Al$_4$Au$_3$AgLa$_2$ [P$\bar{4}$m2]
functional: r2SCAN meta-GGA
bulk modulus: 100 GPa